Computed values

Crystal & Functional & Unit cell volume (hexagonal axes, 6 atoms) [Å³] \\
\hline
Bi-I & PET-OMat-S (machine-learned potential) & 220.1 \\